* ScZrAl$_{4}$ (F$\bar{4}$3m): r2SCAN energy above the hull (EAH) 2 meV/atom, E$_{coh}$ per atom 4.58 eV per atom, D(E$_{F}$) 0.33 per eV per atom, bare Sommerfeld coefficient 4.68 mJ/(mol K²), mass per unit volume 3.81 g cm⁻³
* monoclinic Ga$_{2}$O$_{3}$: r2SCAN, quasi-harmonic to first order, at constant pressure, with the electrons' part, if any heat capacity at constant pressure at 300 K (r2SCAN) 92.0 J/(mol K) [expt.: heat capacity = 91.8 J/(mol K) (298 K)]
* PdAu (Pm$\bar{3}$m): r2SCAN energy above the hull (EAH) 26 meV/atom, E$_{coh}$ per atom 3.85 eV per atom, D(E$_{F}$) 0.62 per eV per atom, bare Sommerfeld coefficient 2.90 mJ/(mol K²), mass per unit volume 15.48 g cm⁻³, formation enthalpy with spin-orbit coupling -0.090 eV per atom
* V$_{4}$Ni$_{2}$P$_{3}$ (Amm2): r2SCAN energy above the hull (EAH) 12 meV/atom, E$_{coh}$ per atom 5.07 eV per atom, D(E$_{F}$) 0.45 per eV per atom, bare Sommerfeld coefficient 9.54 mJ/(mol K²), mass per unit volume 6.39 g cm⁻³
* PdSO$_{3}$ (P2$_{1}$/m): r2SCAN+rVV10 50 K vibrational entropy 9.5 J/(mol K), 100 K vibrational entropy 28.5 J/(mol K), 200 K vibrational entropy 65.0 J/(mol K), 298 K vibrational entropy 95.5 J/(mol K), 600 K vibrational entropy 164.5 J/(mol K), 1000 K vibrational entropy 223.0 J/(mol K)
* Ca$_{2}$TiNbO$_{6}$ (P2$_{1}$/m): r2SCAN+U 50 K vibrational entropy 7 J/(mol K), 100 K vibrational entropy 38 J/(mol K), 200 K vibrational entropy 119 J/(mol K), 298 K vibrational entropy 190 J/(mol K), 600 K vibrational entropy 343 J/(mol K), 1000 K vibrational entropy 465 J/(mol K)
* Ti$_{3}$B$_{4}$ (Immm): r2SCAN heat capacity C$_{v}$ at 50 K 2.8 J/(mol K), heat capacity C$_{v}$ at 100 K 24.5 J/(mol K), heat capacity C$_{v}$ at 200 K 77.7 J/(mol K), heat capacity C$_{v}$ at 298 K 113.4 J/(mol K), heat capacity C$_{v}$ at 600 K 154.7 J/(mol K), heat capacity C$_{v}$ at 1000 K 166.6 J/(mol K)
* Ba$_{2}$P$_{7}$I (P2$_{1}$/m): r2SCAN+rVV10 heat capacity C$_{v}$ at 50 K 81 J/(mol K), heat capacity C$_{v}$ at 100 K 135 J/(mol K), heat capacity C$_{v}$ at 200 K 195 J/(mol K), heat capacity C$_{v}$ at 298 K 220 J/(mol K), heat capacity C$_{v}$ at 600 K 241 J/(mol K), heat capacity C$_{v}$ at 1000 K 246 J/(mol K)